AlGa2N4Y (I-4, #82) by PET-OMat-S+D3(BJ) (machine-learned potential) => volume of the conventional unit cell (Z = 2) 202.1 Å³
BIn3O6 (Cm, #8) by r2SCAN => unit-cell volume 241.8 Å³, number of atoms in the cell 20
AsBeCs2PRb2 (R3m, #160) by r2SCAN => cell volume (hexagonal axes) 838.6 Å³, number of formula units Z 3
Be4LaSi4Th (P4/mmm, #123) by r2SCAN => volume of the unit cell 159.3 Å³, number of atoms in the cell 10